Calculated properties

PBEsol+DMFT run on orthorhombic MoZr₃ in Immm finished: electronic heat capacity coefficient γ = 9.844 mJ/(mol K²)
PBEsol+DMFT run on Ti2FeIr2CuGa2 in P-4m2, -1.5% biaxial strain in the (001) plane, other dimensions held finished: electronic heat capacity coefficient γ = 18.704 mJ/(mol K²)
PBEsol+DMFT run on hexagonal Sn₂Al₃CoSc₃ in P-62m, (10-10) surface plane, slab thickness = 6.0 Å finished: electronic heat capacity coefficient γ = 19.305 mJ/(mol K²)
DFT (r2SCAN) run on hexagonal Pd₅Y₃ in P-62m finished: energy above hull = 25 meV/atom, cohesive energy = 5.01 eV/atom, states at Fermi level = 0.49 per eV per atom, unenhanced Sommerfeld coefficient = 9.12 mJ/(mol K²), density = 8.23 g/cm³
PBEsol+DMFT run on InTi₃, slab model of the (10-10) surface, approximately 10 Å thick (remark: doubtful: the cells may differ in a second way, such as a distortion that only some of them made, so their differences needn't come from the stated change) finished: electronic heat capacity coefficient γ = 18.992 mJ/(mol K²)
r²SCAN+rVV10 run on monoclinic La₄SiSbTe₂ in P2/m finished: energy above hull = 9 meV/atom, cohesive energy = 5.25 eV/atom, states at Fermi level = 0.30 per eV per atom, unenhanced Sommerfeld coefficient = 5.60 mJ/(mol K²), density = 5.98 g/cm³, formation energy with spin-orbit coupling = -1.557 eV/atom
DFT (r2SCAN) run on rock-salt ScSe in Fm-3m finished: isochoric heat capacity (50 K) = 16.0 J/(mol K), isochoric heat capacity (100 K) = 33.4 J/(mol K), isochoric heat capacity (200 K) = 44.6 J/(mol K), isochoric heat capacity (298 K) = 47.4 J/(mol K), isochoric heat capacity (600 K) = 49.2 J/(mol K), isochoric heat capacity (1000 K) = 49.6 J/(mol K)
DFT (r2SCAN) run on hexagonal PtLaP in P-6m2 finished: energy above hull = 0.0 meV/atom, cohesive energy = 5.88 eV/atom, states at Fermi level = 0.40 per eV per atom, unenhanced Sommerfeld coefficient = 2.85 mJ/(mol K²), density = 9.52 g/cm³, formation energy with spin-orbit coupling = -1.533 eV/atom